{"formula": "PdPt3Sb2", "sg": "C2/m, no. 12", "xc": "r²SCAN", "Pd-site Vzz [×10²¹ V/m²]": -4.99, "size of the Pd NMR quadrupolar coupling CQ [MHz]": 79.6, "highest-frequency Pd NQR line [MHz]": 23.0}